First-principles data

- Mg2Au3Ag4 in C2/m: PET-OMat-S (machine-learned potential) unit cell volume 321.1 Å³, number of formula units Z 2
- Al₅W in P6₃22: DFT-PBE cell volume V 185.6 Å³, number of formula units Z 2
- Ga₃InP₃As in P3m1: SCAN+rVV10 unit cell volume 175.8 Å³, number of formula units Z 1, volume per atom 21.97 Å³
- CdSnSi₂O₆ in C2/c: SevenNet-0 (machine-learned potential) unit cell volume 531.9 Å³, number of formula units Z 4, volume per atom 13.30 Å³
- AlSrO₃ in Pm3̄m: r²SCAN-L unit cell volume (Z = 1) 54.84 Å³
- ZnFe₂ in I4₁/amd: DFT-r2SCAN unit cell volume 294.2 Å³, number of formula units Z 8, volume per atom 12.26 Å³
- zinc-blende AlP in F4̄3m: r²SCAN+D3 unit-cell volume (8 atoms) 162.5 Å³
- Fe₄PbSr₆O₁₀Cl₆ in P4/mmm: r²SCAN+U unit cell volume (Z = 1) 489.8 Å³